DFT results

As3 Bi4 In7 (space group No. 160) by r2SCAN -> mass density 6.499 g/cm^3, mean distance to the closest neighbouring atom 2.766 Å, lattice parameter a 4.579 Å, unit cell dimension c 78.71 Å, average nearest-neighbor distance at the 4-coordinate In site 2.810 Å
Mg1 Mo2 O4 (space group No. 8) by r2SCAN+U -> ΔHf -2.18 eV per atom
Al10 La1 Ni2 (space group No. 63) by r2SCAN -> (ρλ)_max (worst transport axis) 19.1 ×10⁻¹⁶ Ω m²
ZrO2–La2O3 glass (73.4 mol% ZrO2, 26.6 mol% La2O3) by r2SCAN+rVV10 (remark: a learned potential made the glass) -> ⟨Z*⟩ of La 4.22 e, ⟨Z*⟩ of O -2.62 e, ⟨Z*⟩ of Zr 5.02 e
Au1 Cs1 I4 O12 (space group No. 2) by r2SCAN -> number of electrons in occupied 5p states per Cs atom 6.0, occupied Cs 5p band centre relative to the VBM -5.42 eV, number of electrons in occupied 5d states per Au atom 8.8, occupied Au 5d band centre relative to the VBM -3.40 eV, number of electrons in occupied 5p states per I atom 2.2, occupied I 5p band centre relative to the VBM -4.97 eV
(001) Cr2 Ga1 surface (space group No. 139) by r2SCAN -> surface energy σ 1.72 J/m^2
La2AgZn5 (space group Cmcm) by r2SCAN -> L* 81, a* value 1, CIELAB b* 1, C* value in CIELAB color space 2
Ag2 Si1 Te4 Zn1 (space group No. 82), point defect Vac_Te by r2SCAN+rVV10 with HSE06 band edges (remark: further charges may be stable) -> (2+/0) level relative to the valence band maximum 0.01 eV, (2+/0) level's depth below the conduction band minimum 1.55 eV, (0/1−) level relative to the valence band maximum 0.98 eV, (0/1−) level's depth below the conduction band minimum 0.58 eV, (1−/2−) level relative to the valence band maximum 1.02 eV, (1−/2−) level's depth below the conduction band minimum 0.54 eV
SnO2–WO3–In2O3 glass (76 mol% SnO2, 19.8 mol% WO3, 4.2 mol% In2O3) by r2SCAN+rVV10 (remark: a learned potential made the glass) -> Cahill minimum lattice thermal conductivity at 300 K 0.81 W/m-K, Cahill–Pohl κ_min(T → ∞) 0.88 W/m-K, vL 4.39 km s⁻¹, transverse sound velocity 2.34 km s⁻¹
CoFe2O4 (cobalt ferrite) (space group No. 74) by r2SCAN (remark: in the model cell's axes, which needn't be the real crystal's) -> elastic tensor component C11 316 GPa, elastic tensor component C12 132 GPa, elastic tensor component C13 149 GPa, elastic tensor component C33 266 GPa, elastic tensor component C44 73.0 GPa, elastic tensor component C66 55.4 GPa
Na1 O6 Se2 Y1 (space group No. 33) by HSE06 -> theoretical minimum vertical gap between the valence and conduction bands 5.69 eV, theoretical SOC-corrected band gap 5.68 eV
Ga5 Ir1 Y3 (space group No. 189) by r2SCAN -> elastic modulus c11 161 GPa, elastic modulus c12 48.4 GPa, elastic modulus c13 65.5 GPa, elastic modulus c33 186 GPa, elastic modulus c44 82.6 GPa